Calculated properties

We ran r²SCAN+rVV10 on Ca3LaTe4 in I4/mmm and found that its volume-normalized absorption cross section of a small nanosphere in water (400–700 nm) is 2.2 μm²/μm³ and its volume-normalized absorption cross section of a small nanosphere in water (700–1350 nm) is 13 μm²/μm³.
When amorphous Al46Ba38Hf16 oxide is calculated with r²SCAN+rVV10 (remark: a learned potential made the glass; this method failed its lab check; its conductivities tend to be low), the κAF at 300 K is 0.570 W/mK and the coefficient of thermal diffusivity at 300 K is 0.292 mm²/s.
When Bi2CeLi in #129 is calculated with r²SCAN+rVV10, the density of states at the Fermi level with spin-orbit coupling is 0.24 per eV per atom.
We ran rVV10 on C4H5NO4Se in #2 (ε_[010] = +0.8%, uniaxial) (remark: doubtful: a label or description may not fit the structure that was computed) and found that its average transverse strain is -0.256 %.
When the interface between crystalline W3TiN4 and amorphous ZrO2, interfacial oxygen 4.5 nm⁻² is calculated with r2SCAN (remark: a learned potential made the glass; this method failed its lab check), the WF_eff is 4.628 eV.
We ran r²SCAN+rVV10 on I41md NbAs(001) on P4/mmm TiAl(101) and found that its shortest nearest-neighbor distance across the interface is 2.69 Å.
When IrMgLa2O6 in #14 is calculated with r2SCAN, the formation energy from the elements is -2.77 eV atom⁻¹.
When InCd2LiSe4 in #8 is calculated with full matrix elements in PBEsol, on HSE06's bands, the hole mobility calculated with full matrix elements is 40 cm² V⁻¹ s⁻¹.
When Pr2CoPtO6 in P21/c is calculated with r²SCAN+U, the NN Pt–O separation is 2.03 Å, the NN Co–O separation is 2.05 Å and the NN Pr–O separation is 2.38 Å.
We ran PBEsol on cotunnite-type SrH2 in #62 and found that its VRH shear modulus G is 26.04 GPa, its Young's modulus E in the Hill approximation is 64.43 GPa, its Voigt-Reuss-Hill Poisson ratio ν_VRH is 0.237, its polycrystalline longitudinal elastic wave velocity vl is 4.665 km/s and its S-wave velocity of the polycrystalline material is 2.739 km/s.
When Mg2Au3AgHg3 in Cm is calculated with MACE-MPA-0 (machine-learned potential), the formation energy from the elements is -0.19 eV atom⁻¹.
We ran r²SCAN shifted to the HSE06 gap on As2O5 in P41212 and found that its energy at which direct absorption first reaches 1 per micrometre is 4.65 eV, its calculated optical absorption onset relative to Eg is 0.96 eV, its energy at which direct absorption first reaches 10 per micrometre is 5.59 eV, its optical absorption coefficient for vertical transitions at a wavelength of 589 nm is 0.00 per μm and its ideal solar cell efficiency η (thickness L = 0.5 μm, direct absorption) is 0.0 %.
When MgHF3 in P21/m is calculated with r²SCAN+rVV10, the electron effective mass at 5° from c* is 0.53 m0, the b-axis electron effective mass is 0.56 m0 and the me* at 5° from a is 0.60 m0.
When Sn2Na2Rb2Sb2BrCl in #160 (temperature: 600, bands: hse06, carriers: electrons, doping: 19) is calculated with AMSET without the carriers' screening of phonons (r²SCAN's bands fitted to HSE06's, with spin-orbit coupling), the inverse electron lifetime due to polar phonons in the impurity-free crystal at 600 K is 132.1 per ps and the thermoelectric power from AMSET for 10¹⁹ electrons/cm³ at 600 K is -352 uV/K.
We ran r2SCAN on Sr2Mn2OSe2F2 in I4/mmm and found that its formation energy from the elements is -2.59 eV atom⁻¹.
We ran HSE06 with spin–orbit coupling on holes in the valence band of GaHgSbTe in #160 and found that its S (300 K, doping 1e+18 cm⁻³) is 125 uV/K, its S (300 K, doping 1e+19 cm⁻³) is 127 uV/K and its S (300 K, doping 1e+20 cm⁻³) is 62 uV/K.
When TiO2 in #33 (ε_[010] = +2%, uniaxial) is calculated with PBEsol, the lowest Γ-point phonon frequency excluding acoustic modes (imaginary reported as negative) is 31.78 cm^-1, the direction-averaged optical dielectric constant is 3.211 and the polarization-averaged long-wavelength refractive index is 1.792. In experiments on unstrained TiO2 (anatase, I41/amd), the refractive index is 2.554 (at 589 nm). In experiments on unstrained TiO2 (rutile, P42/mnm), the electronic permittivity is 7.
When O-site Cl in α-Sr3P2O8 (Wyckoff site 6c, atomic coordinates 0, 0, 0.33) is calculated with r²SCAN with HSE06 band edges, the transition level ε(+/-) measured from the VBM is 4.73 eV and the transition level ε(+/-) measured down from the CBM is 2.71 eV.
We ran r2SCAN on Cu5Pd4Nb in #2 and found that its density of electronic states at εF is 0.46 per eV per atom.
When Co on In's site in AgCdInSe3 in Cm is calculated with DD-RSH-CAM, the transition level ε(0/-) measured from the VBM is 0.05 eV and the transition level ε(0/-) measured down from the CBM is 1.05 eV.
We ran HSE06 on TiSr3O5(112) in #140 (terminated by a half-occupied layer of Sr4O2 over 2 O, from the bulk band edges) and found that its surface IP is 3.59 eV.
When Au2AgNb in #123 is calculated with r2SCAN, the ħω_p is 6.20 eV, the square root of the mean-square Fermi velocity is 6.57 ×10⁵ m/s, the ρ0 × λ is 8.97 ×10⁻¹⁶ Ω m², the ħω_p,min is 4.71 eV, the ωp,max is 6.82 eV and the ρ × λ (best axis) is 7.60 ×10⁻¹⁶ Ω m².
When La2GeSi2 in #12 is calculated with r2SCAN, the volume-normalized absorption cross section of a small nanosphere in water (400–700 nm) is 17 μm²/μm³ and the volume-normalized absorption cross section of a small nanosphere in water (700–1350 nm) is 5.2 μm²/μm³.
When Li3UTe4 in P2/c is calculated with r²SCAN+rVV10, the energy above the hull (EAH) is 70 meV per atom, the cohesive energy (E_coh) is 3.60 eV atom⁻¹, the calculated density is 5.89 g/cc and the formation energy E_f calculated with spin–orbit coupling (SOC) is -1.004 eV atom⁻¹.